DFT results

Crystal; Functional; Remark; Result; lab value
InₓGa₁₋ₓAs (x = 0.5)–GaAs₁₋ₓSbₓ (x = 0.9375) heterointerface (substrate: InP(001)); HSE06 + SOC; -; "conduction band lineup (second layer measured from the first layer) 0.808 eV; valence band lineup (first layer measured from the second layer) -0.772 eV; calculated band gap of the first layer 0.652 eV; calculated band gap of the second layer 0.688 eV"; -
ZnₓCd₁₋ₓSe (x = 0.375)–Zn₀.₁₈₇₅Mg₀.₈₁₂₅Se₀.₇₅Te₀.₂₅ heterointerface (substrate: InP(001)); HSE06 + SOC; -; "conduction band lineup (second layer measured from the first layer) 0.984 eV; valence band lineup (first layer measured from the second layer) 0.0927 eV; calculated band gap of the first layer 1.62 eV; calculated band gap of the second layer 2.70 eV"; -
ZnTe–ZnSe heterointerface (substrate: ZnSe₀.₅Te₀.₅(001)); HSE06 + SOC; -; "conduction band lineup (second layer measured from the first layer) -0.868 eV; valence band lineup (first layer measured from the second layer) 0.896 eV; calculated band gap of the first layer 2.02 eV; calculated band gap of the second layer 2.05 eV"; the interface of ZnTe with ZnSe: valence band offset = 0.98 eV (in size)
HgₓZn₁₋ₓS (x = 0.3125)–Hg₀.₃₇₅Zn₀.₆₂₅S₀.₅Se₀.₅ heterointerface (substrate: GaAs(001)); HSE06 + SOC; -; "conduction band lineup (second layer measured from the first layer) -0.237 eV; valence band lineup (first layer measured from the second layer) -0.275 eV; calculated band gap of the first layer 1.971 eV; calculated band gap of the second layer 1.458 eV"; -
In₀.₃₇₅Al₀.₆₂₅As₀.₂₅P₀.₇₅–GaAs heterointerface (substrate: GaAs(001)); HSE06 + SOC; -; "conduction band lineup (second layer measured from the first layer) -0.132 eV; valence band lineup (first layer measured from the second layer) -0.643 eV; calculated band gap of the first layer 2.080 eV; calculated band gap of the second layer 1.304 eV"; -
La0.5Bi0.5LuO3/BiYO3 on La0.5Bi0.5LuO3(001); a dielectric-dependent hybrid + SOC; this method failed a lab check: barrier for electrons; conduction band lineup (second layer measured from the first layer) -0.157 eV; -
In₀.₉₃₇₅Ga₀.₀₆₂₅As₀.₁₈₇₅P₀.₈₁₂₅–InₓGa₁₋ₓP (x = 0.875) heterointerface (substrate: InP(110)); HSE06 + SOC; -; "conduction band lineup (second layer measured from the first layer) 0.034 eV; valence band lineup (first layer measured from the second layer) 0.082 eV; calculated band gap of the first layer 1.197 eV; calculated band gap of the second layer 1.314 eV"; -
Al0.3125Ga0.6875Sb/In0.25Al0.75As0.375Sb0.625 on GaSb(001); HSE06 + SOC; -; "conduction band lineup (second layer measured from the first layer) 0.040 eV; valence band lineup (first layer measured from the second layer) 0.375 eV; calculated band gap of the first layer 0.984 eV; calculated band gap of the second layer 1.398 eV"; -
In₀.₁₂₅Al₀.₀₆₂₅Ga₀.₈₁₂₅As₀.₇₅Sb₀.₂₅–InₓGa₁₋ₓAs (x = 0.375) heterointerface (substrate: In₀.₃₇₅Ga₀.₆₂₅As(001)); HSE06 + SOC; -; "conduction band lineup (second layer measured from the first layer) -0.269 eV; valence band lineup (first layer measured from the second layer) 0.229 eV; calculated band gap of the first layer 0.782 eV; calculated band gap of the second layer 0.743 eV"; -
PbGeO₃–NaSbO₃ heterointerface (substrate: LaAlO₃(001)); a dielectric-dependent hybrid + SOC; this method failed a lab check: barrier for electrons; conduction band lineup (second layer measured from the first layer) 1.22 eV; -
Ge–GaAs₁₋ₓSbₓ (x = 0.25) heterointerface (substrate: Ge(110)); HSE06 + SOC; this method failed a lab check: barrier for electrons; conduction band lineup (second layer measured from the first layer) 0.0502 eV; -
InAs/In0.1875Al0.5625Ga0.25As0.25Sb0.75 on InP(001); HSE06 + SOC; -; "conduction band lineup (second layer measured from the first layer) 1.13 eV; valence band lineup (first layer measured from the second layer) -0.341 eV; calculated band gap of the first layer 0.319 eV; calculated band gap of the second layer 1.11 eV"; -
β-Al₁.₂₅In₀.₂₅Ga₀.₅O₃–β-Ga₂O₃ heterointerface (substrate: β-AlGaO₃(010)); a dielectric-dependent hybrid + SOC; -; "conduction band lineup (second layer measured from the first layer) -0.747 eV; calculated band gap of the first layer 6.11 eV; calculated band gap of the second layer 5.23 eV"; -
GaAs–Al₀.₆₂₅Ga₀.₃₇₅As₀.₉₃₇₅P₀.₀₆₂₅ heterointerface (substrate: GaAs(001)); HSE06 + SOC; -; "conduction band lineup (second layer measured from the first layer) 0.269 eV; valence band lineup (first layer measured from the second layer) 0.390 eV; calculated band gap of the first layer 1.304 eV; calculated band gap of the second layer 1.963 eV"; -
InₓAl₁₋ₓAs (x = 0.125)–AlₓGa₁₋ₓAs (x = 0.4375) heterointerface (substrate: GaAs(001)); HSE06 + SOC; -; "conduction band lineup (second layer measured from the first layer) 0.232 eV; valence band lineup (first layer measured from the second layer) -0.185 eV; calculated band gap of the first layer 1.869 eV; calculated band gap of the second layer 1.916 eV"; -
In0.3125Al0.125Ga0.5625P0.4375Sb0.5625/In0.5625Ga0.4375P0.375Sb0.625 on InAs0.4375P0.5625(110); HSE06 + SOC; -; conduction band lineup (second layer measured from the first layer) -0.127 eV; -
Si₁₋ₓGeₓ (x = 0.3125)–Si₁₋ₓGeₓ (x = 0.4375) heterointerface (substrate: Si(110)); HSE06 + SOC; -; "conduction band lineup (second layer measured from the first layer) 0.0343 eV; valence band lineup (first layer measured from the second layer) -0.130 eV; calculated band gap of the first layer 0.848 eV; calculated band gap of the second layer 0.752 eV"; -
Si0.46875Ge0.53125/Si0.59375Ge0.40625 on Si0.46875Ge0.53125(001); HSE06 + SOC; -; "conduction band lineup (second layer measured from the first layer) -0.128 eV; valence band lineup (first layer measured from the second layer) 0.0752 eV; calculated band gap of the first layer 0.964 eV; calculated band gap of the second layer 0.911 eV"; -
β-(AlₓGa₁₋ₓ)₂O₃ (x = 0.75)–β-Al₀.₅In₀.₂₅Ga₁.₂₅O₃ heterointerface (substrate: β-Al₀.₅Ga₁.₅O₃(010)); a dielectric-dependent hybrid + SOC; -; "conduction band lineup (second layer measured from the first layer) -1.310 eV; calculated band gap of the first layer 6.785 eV; calculated band gap of the second layer 5.213 eV"; -
GaN–In₀.₀₆₂₅Al₀.₀₆₂₅Ga₀.₈₇₅N heterointerface (substrate: GaN(0001)); HSE06 + SOC; -; "conduction band lineup (second layer measured from the first layer) -0.099 eV; calculated band gap of the first layer 3.223 eV; calculated band gap of the second layer 3.071 eV"; -
AlₓGa₁₋ₓAs (x = 0.4375)–InₓGa₁₋ₓP (x = 0.625) heterointerface (substrate: GaAs(001)); HSE06 + SOC; -; "conduction band lineup (second layer measured from the first layer) -0.346 eV; valence band lineup (first layer measured from the second layer) 0.175 eV; calculated band gap of the first layer 1.916 eV; calculated band gap of the second layer 1.745 eV"; -
In0.1875Al0.0625Ga0.75N/Al0.375Ga0.625N on GaN(0001); HSE06 + SOC; -; "conduction band lineup (second layer measured from the first layer) 0.839 eV; calculated band gap of the first layer 2.653 eV; calculated band gap of the second layer 3.881 eV"; -
GaSb/AlSb on AlP0.0625Sb0.9375(001); HSE06 + SOC; -; "conduction band lineup (second layer measured from the first layer) 0.446 eV; valence band lineup (first layer measured from the second layer) 0.461 eV; calculated band gap of the first layer 0.568 eV; calculated band gap of the second layer 1.48 eV"; the interface of GaSb with AlSb: conduction band offset = 0.487 eV (AlSb's edge is the higher, 300 K), valence band offset = 0.4 eV (GaSb's edge is the higher, superlattice)
ZnSe₁₋ₓTeₓ (x = 0.25)–In₀.₅₆₂₅Ga₀.₄₃₇₅As₀.₃₇₅P₀.₆₂₅ heterointerface (substrate: Ge(110)); HSE06 + SOC; this method failed a lab check: barrier for electrons; conduction band lineup (second layer measured from the first layer) -0.240 eV; -
AlₓGa₁₋ₓAs (x = 0.75)–GaAs₁₋ₓSbₓ (x = 0.1875) heterointerface (substrate: GaAs(001)); HSE06 + SOC; -; "conduction band lineup (second layer measured from the first layer) -0.227 eV; valence band lineup (first layer measured from the second layer) -0.744 eV; calculated band gap of the first layer 1.961 eV; calculated band gap of the second layer 0.989 eV"; -
β-(AlₓGa₁₋ₓ)₂O₃ (x = 0.375)–β-(AlₓGa₁₋ₓ)₂O₃ (x = 0.75) heterointerface (substrate: β-Al₁.₅Ga₀.₅O₃(001)); a dielectric-dependent hybrid + SOC; -; "conduction band lineup (second layer measured from the first layer) 0.744 eV; calculated band gap of the first layer 6.108 eV; calculated band gap of the second layer 7.041 eV"; -
AlAs₁₋ₓPₓ (x = 0.1875)–GaAs heterointerface (substrate: GaAs(001)); HSE06 + SOC; -; "conduction band lineup (second layer measured from the first layer) -0.003 eV; valence band lineup (first layer measured from the second layer) -0.652 eV; calculated band gap of the first layer 1.959 eV; calculated band gap of the second layer 1.304 eV"; -
AlₓGa₁₋ₓSb (x = 0.25)–InₓGa₁₋ₓAs (x = 0.8125) heterointerface (substrate: InAs(001)); HSE06 + SOC; -; "conduction band lineup (second layer measured from the first layer) -1.083 eV; valence band lineup (first layer measured from the second layer) 0.448 eV; calculated band gap of the first layer 0.898 eV; calculated band gap of the second layer 0.262 eV"; -
K0.5Ag0.5SbO3/SrSn0.75Ge0.25O3 on BaGeO3(001); a dielectric-dependent hybrid + SOC; this method failed a lab check: barrier for electrons; conduction band lineup (second layer measured from the first layer) 2.074 eV; -
β-Al₀.₂₅In₀.₂₅Ga₁.₅O₃–β-Al₀.₅In₀.₂₅Ga₁.₂₅O₃ heterointerface (substrate: β-Al₀.₅In₀.₂₅Ga₁.₂₅O₃(2̄01)); a dielectric-dependent hybrid + SOC; -; "conduction band lineup (second layer measured from the first layer) 0.170 eV; calculated band gap of the first layer 5.004 eV; calculated band gap of the second layer 5.127 eV"; -
Cd0.75Mg0.25S0.875Se0.125/Zn0.4375Cd0.5625S0.6875Te0.3125 on InP(001); HSE06 + SOC; -; "conduction band lineup (second layer measured from the first layer) 0.0665 eV; calculated band gap of the first layer 2.41 eV"; -
In₀.₃₇₅Al₀.₃₇₅Ga₀.₂₅As₀.₈₁₂₅P₀.₁₈₇₅–In₀.₆₈₇₅Al₀.₃₁₂₅As₀.₂₅P₀.₇₅ heterointerface (substrate: GaP₀.₃₇₅Sb₀.₆₂₅(001)); HSE06 + SOC; -; "conduction band lineup (second layer measured from the first layer) 0.118 eV; valence band lineup (first layer measured from the second layer) 0.232 eV; calculated band gap of the first layer 1.351 eV; calculated band gap of the second layer 1.700 eV"; -